AcCuPb [P63/mmc] by GGA-PBEsol -> conventional cell volume (6 atoms) 162.5 Å³
GeIr2Ni6Si7 [Pm] by GGA-PBEsol -> volume of the unit cell 202.5 Å³, number of formula units Z 1
Au2BaNbS4 [P21] by r²SCAN -> unit cell volume 1190 Å³, number of formula units Z 6
B2MnRh5Sc2 [P4/mbm] by r²SCAN -> unit cell volume 265.2 Å³, number of atoms in the cell 20
BaSrTi2O6 [Pmm2] by GGA-PBE -> unit cell volume 128.9 Å³, number of atoms in the cell 10
H2HfS2 [C2/m] by rVV10 -> unit cell volume 189.1 Å³, number of formula units Z 2, volume per atom 18.91 Å³
Fe2O(BO3) [P21/c] by r²SCAN+U -> cell volume V 278.9 Å³, number of formula units Z 4
InO4ScZn [R3m] by GGA-PBEsol -> unit cell volume (hexagonal axes, 21 atoms) 262.7 Å³
Bi2ZnFeTe5 [P-3m1] by r²SCAN+rVV10 -> cell volume 551.3 Å³, number of atoms in the cell 18, volume per atom 30.63 Å³
wurtzite GeSi by r²SCAN -> volume of the conventional unit cell 85.12 Å³, number of atoms in the cell 4
O2Sc2Se [I4/mmm] by LDA -> volume of the unit cell (Z = 2) 140.4 Å³
KLiB2O4 [Pmn21] by HSE -> unit-cell volume (16 atoms) 194.2 Å³
Sn5CGe4 [I-4] by GGA-PBEsol -> unit cell volume 508.2 Å³, number of formula units Z 2
Bi3InSe6 [Cmc21] by PET-OMat-S+D3(BJ) (machine-learned potential) -> volume of the unit cell (Z = 4) 1130 Å³, volume per atom 28.25 Å³
TbRe2 [P63/mmc] by r²SCAN -> unit-cell volume (12 atoms) 223.2 Å³, volume per atom 18.60 Å³
N3OV4 [Pm-3m] by PET-MAD-S 1.6 (machine-learned potential) -> unit-cell volume (Z = 1) 69.88 Å³
Ag2Cu3Al2 [C2/m] by BEEF-vdW -> unit-cell volume (14 atoms) 206.6 Å³
AsBrCdHg [R3m] by GGA-PBE -> cell volume V (hexagonal axes, Z = 3) 398.0 Å³, volume per atom 33.17 Å³
TiPt5 [Cmmm] by HISS -> cell volume 178.3 Å³, number of atoms in the cell 12, volume per atom 14.86 Å³
AuBi6Pd [R-3] by GGA-PBEsol -> unit-cell volume (hexagonal axes, 24 atoms) 659.2 Å³
RuAg [R-3m] by MACE-MPA-0 (machine-learned potential) -> cell volume (hexagonal axes, Z = 3) 93.66 Å³
Au4Cu [R-3m] by GGA-PBE -> unit cell volume (hexagonal axes) 253.7 Å³, number of atoms in the cell 15
P4Te3 [R-3m] by r²SCAN (remark: doubtful: it relaxed to a cell whose proportions differ from the given one's by over 8%) -> cell volume (hexagonal axes) 493.1 Å³, number of formula units Z 3
Ba2O6RuTi [Amm2] by GGA-PBE -> unit cell volume 260.6 Å³, number of formula units Z 2
LaBiAl2O6 [R3] by HSE -> unit-cell volume (hexagonal axes, 30 atoms) 326.4 Å³
NbP4O12 [C2/c] by r²SCAN -> cell volume V 897.6 Å³, number of formula units Z 4, volume per atom 13.20 Å³
AgCuZr [P4/nmm] by GGA-PBEsol -> unit cell volume (Z = 2) 100.9 Å³
Sc5P3 [P63/mcm] by r²SCAN+rVV10 -> unit cell volume 285.3 Å³, number of atoms in the cell 16, volume per atom 17.83 Å³
Al2CoCu6Rh3 [Cm] by GGA-PBEsol -> volume of the conventional unit cell (24 atoms) 294.1 Å³, volume per atom 12.26 Å³
FeNi4Al3 [Cmmm] by PET-OMat-S (machine-learned potential) (remark: not the ground state) -> conventional cell volume (16 atoms) 190.4 Å³
HfSe4Zr [P21/m] by PBE+D3(BJ) -> volume of the conventional unit cell 291.0 Å³, number of formula units Z 2, volume per atom 24.25 Å³
Pb2V2O5(SeO3)2 [P-1] by LDA -> volume of the unit cell 447.4 Å³, number of atoms in the cell 34